First-principles data

* cubic Pb7GeS8 in P2_13, #198: r2SCAN+rVV10 formation energy -0.6 eV per atom
* Al2BN3, sheet, -1% biaxial strain in its plane: PBEsol lowest optical phonon at the zone centre (negative if imaginary) 157.9 cm⁻¹